DFT results

According to r²SCAN+rVV10, K6CaI8 in Fm-3m has a 11 component of the elastic stiffness tensor in Voigt notation of 28.9 GPa, a 12 component of the elastic stiffness tensor in Voigt notation of 3.5 GPa and a 44 component of the elastic stiffness tensor in Voigt notation of 4.0 GPa.
According to DFT (r2SCAN), Fe4CoSiB2 in I4/mcm has a 11 component of the elastic stiffness tensor in Voigt notation of 324 GPa, a 12 component of the elastic stiffness tensor in Voigt notation of 161 GPa, a 13 component of the elastic stiffness tensor in Voigt notation of 154 GPa, a 33 component of the elastic stiffness tensor in Voigt notation of 289 GPa, a 44 component of the elastic stiffness tensor in Voigt notation of 145 GPa and a 66 component of the elastic stiffness tensor in Voigt notation of 127 GPa.
At the DFT (r2SCAN) level, SrLaCuGe3 in Fmmm shows a 11 component of the elastic stiffness tensor in Voigt notation of 152 GPa, a 12 component of the elastic stiffness tensor in Voigt notation of 34.0 GPa, a 13 component of the elastic stiffness tensor in Voigt notation of 45.7 GPa, a 22 component of the elastic stiffness tensor in Voigt notation of 113 GPa, a 23 component of the elastic stiffness tensor in Voigt notation of 30.1 GPa and a 33 component of the elastic stiffness tensor in Voigt notation of 155 GPa.
At the DFT (r2SCAN) level, Y5GaS5 in C2/m shows a 11 component of the elastic stiffness tensor in Voigt notation of 121 GPa, a 12 component of the elastic stiffness tensor in Voigt notation of 25.1 GPa, a 13 component of the elastic stiffness tensor in Voigt notation of 39.3 GPa, a 22 component of the elastic stiffness tensor in Voigt notation of 177 GPa, a 23 component of the elastic stiffness tensor in Voigt notation of 24.8 GPa and a 33 component of the elastic stiffness tensor in Voigt notation of 137 GPa.
At the DFT (r2SCAN) level, Ti5Cr in Cmmm shows a 11 component of the elastic stiffness tensor in Voigt notation of 172 GPa, a 12 component of the elastic stiffness tensor in Voigt notation of 61.0 GPa, a 13 component of the elastic stiffness tensor in Voigt notation of 83.1 GPa, a 22 component of the elastic stiffness tensor in Voigt notation of 170 GPa, a 23 component of the elastic stiffness tensor in Voigt notation of 83.9 GPa and a 33 component of the elastic stiffness tensor in Voigt notation of 148 GPa.
At the DFT (r2SCAN) level, Mg2Pt2Zn3 in C2/m shows a 44 component of the elastic stiffness tensor in Voigt notation of 52.7 GPa, a 55 component of the elastic stiffness tensor in Voigt notation of 30.4 GPa, a 66 component of the elastic stiffness tensor in Voigt notation of 34.5 GPa, a 15 component of the elastic stiffness tensor in Voigt notation of -0.3 GPa, a 25 component of the elastic stiffness tensor in Voigt notation of 9.9 GPa and a 35 component of the elastic stiffness tensor in Voigt notation of 18.5 GPa.
According to DFT (r2SCAN), La5Ga2Si in I4/mcm has a 11 component of the elastic stiffness tensor in Voigt notation of 81.2 GPa, a 12 component of the elastic stiffness tensor in Voigt notation of 23.5 GPa, a 13 component of the elastic stiffness tensor in Voigt notation of 42.5 GPa, a 33 component of the elastic stiffness tensor in Voigt notation of 52.8 GPa, a 44 component of the elastic stiffness tensor in Voigt notation of 28.3 GPa and a 66 component of the elastic stiffness tensor in Voigt notation of 27.4 GPa.
At the DFT (r2SCAN) level, BaSrAu2Ga2 in P-3m1 shows a 11 component of the elastic stiffness tensor in Voigt notation of 86.6 GPa, a 12 component of the elastic stiffness tensor in Voigt notation of 56.2 GPa, a 13 component of the elastic stiffness tensor in Voigt notation of 38.5 GPa, a 33 component of the elastic stiffness tensor in Voigt notation of 47.8 GPa, a 44 component of the elastic stiffness tensor in Voigt notation of 17.3 GPa and a 14 component of the elastic stiffness tensor in Voigt notation of 0.6 GPa.
At the r²SCAN+rVV10 level, Ba6SnO2 in C2/m (remark: elastically unstable) shows a 46 component of the elastic stiffness tensor in Voigt notation of -1.2 GPa.
At the DFT (r2SCAN) level, Sr3Mg3Ga8 in Immm shows a 44 component of the elastic stiffness tensor in Voigt notation of 40.5 GPa, a 55 component of the elastic stiffness tensor in Voigt notation of 35.7 GPa and a 66 component of the elastic stiffness tensor in Voigt notation of 57.6 GPa.
According to DFT (r2SCAN), YMg11Au in C2/m has a 44 component of the elastic stiffness tensor in Voigt notation of 43.5 GPa, a 55 component of the elastic stiffness tensor in Voigt notation of 33.4 GPa, a 66 component of the elastic stiffness tensor in Voigt notation of 28.8 GPa, a 15 component of the elastic stiffness tensor in Voigt notation of 0.5 GPa, a 25 component of the elastic stiffness tensor in Voigt notation of -5.1 GPa and a 35 component of the elastic stiffness tensor in Voigt notation of -0.4 GPa.
At the r²SCAN+rVV10 level, C16H16N2O4 in P-1 shows a 24 component of the elastic stiffness tensor in Voigt notation of 4.0 GPa, a 25 component of the elastic stiffness tensor in Voigt notation of -2.1 GPa, a 26 component of the elastic stiffness tensor in Voigt notation of -6.8 GPa, a 34 component of the elastic stiffness tensor in Voigt notation of 1.0 GPa, a 35 component of the elastic stiffness tensor in Voigt notation of 8.5 GPa and a 36 component of the elastic stiffness tensor in Voigt notation of 0.3 GPa.
At the DFT (r2SCAN) level, Sr2Ru2Si2B in C2/m shows a 46 component of the elastic stiffness tensor in Voigt notation of 1.6 GPa.
At the DFT (r2SCAN) level, CrFe2GaN in C2/m shows a 11 component of the elastic stiffness tensor in Voigt notation of 240 GPa, a 12 component of the elastic stiffness tensor in Voigt notation of 107 GPa, a 13 component of the elastic stiffness tensor in Voigt notation of 55.9 GPa, a 22 component of the elastic stiffness tensor in Voigt notation of 312 GPa, a 23 component of the elastic stiffness tensor in Voigt notation of 60.5 GPa and a 33 component of the elastic stiffness tensor in Voigt notation of 273 GPa.
According to r²SCAN+U, NiIrO4 in Cmmm has a 11 component of the elastic stiffness tensor in Voigt notation of 428 GPa, a 12 component of the elastic stiffness tensor in Voigt notation of 50.1 GPa, a 13 component of the elastic stiffness tensor in Voigt notation of 111 GPa, a 22 component of the elastic stiffness tensor in Voigt notation of 295 GPa, a 23 component of the elastic stiffness tensor in Voigt notation of 141 GPa and a 33 component of the elastic stiffness tensor in Voigt notation of 442 GPa.
At the r²SCAN+rVV10 level, La4SbSeS2 in P2/m shows a 11 component of the elastic stiffness tensor in Voigt notation of 126 GPa, a 12 component of the elastic stiffness tensor in Voigt notation of 39.4 GPa, a 13 component of the elastic stiffness tensor in Voigt notation of 57.6 GPa, a 22 component of the elastic stiffness tensor in Voigt notation of 127 GPa, a 23 component of the elastic stiffness tensor in Voigt notation of 58.5 GPa and a 33 component of the elastic stiffness tensor in Voigt notation of 109 GPa.
According to DFT (r2SCAN), LaAgAs in P6_3/mmc has a 11 component of the elastic stiffness tensor in Voigt notation of 152 GPa, a 12 component of the elastic stiffness tensor in Voigt notation of 65.3 GPa, a 13 component of the elastic stiffness tensor in Voigt notation of 54.7 GPa, a 33 component of the elastic stiffness tensor in Voigt notation of 91.2 GPa and a 44 component of the elastic stiffness tensor in Voigt notation of 41.1 GPa.
At the r²SCAN+U level, MgSc2V2O8 in C2 shows a 46 component of the elastic stiffness tensor in Voigt notation of -1.1 GPa.
According to DFT (r2SCAN), Li2Mg2Si4O11 in P-1 has a 45 component of the elastic stiffness tensor in Voigt notation of 2.1 GPa, a 46 component of the elastic stiffness tensor in Voigt notation of -5.0 GPa and a 56 component of the elastic stiffness tensor in Voigt notation of -20.9 GPa.
According to r²SCAN+rVV10, Ba3TaAs3O in Pnma has a 44 component of the elastic stiffness tensor in Voigt notation of 8.5 GPa, a 55 component of the elastic stiffness tensor in Voigt notation of 16.1 GPa and a 66 component of the elastic stiffness tensor in Voigt notation of 11.5 GPa.
At the r²SCAN+rVV10 level, BiInS3 in P2_1/m shows a 46 component of the elastic stiffness tensor in Voigt notation of -2.9 GPa.
At the DFT (r2SCAN) level, Ti6NSe2 in C2/m shows a 11 component of the elastic stiffness tensor in Voigt notation of 186 GPa, a 12 component of the elastic stiffness tensor in Voigt notation of 114 GPa, a 13 component of the elastic stiffness tensor in Voigt notation of 127 GPa, a 22 component of the elastic stiffness tensor in Voigt notation of 257 GPa, a 23 component of the elastic stiffness tensor in Voigt notation of 99.0 GPa and a 33 component of the elastic stiffness tensor in Voigt notation of 259 GPa.
According to DFT (r2SCAN), Ca4ScMg5 in P4/mmm has a 11 component of the elastic stiffness tensor in Voigt notation of 41.3 GPa, a 12 component of the elastic stiffness tensor in Voigt notation of 23.8 GPa, a 13 component of the elastic stiffness tensor in Voigt notation of 25.5 GPa, a 33 component of the elastic stiffness tensor in Voigt notation of 37.3 GPa, a 44 component of the elastic stiffness tensor in Voigt notation of 33.1 GPa and a 66 component of the elastic stiffness tensor in Voigt notation of 29.6 GPa.
According to DFT (r2SCAN), Hf4BiSbP2 in P-6m2 has a 11 component of the elastic stiffness tensor in Voigt notation of 189 GPa, a 12 component of the elastic stiffness tensor in Voigt notation of 79.2 GPa, a 13 component of the elastic stiffness tensor in Voigt notation of 94.5 GPa, a 33 component of the elastic stiffness tensor in Voigt notation of 211 GPa and a 44 component of the elastic stiffness tensor in Voigt notation of 112 GPa.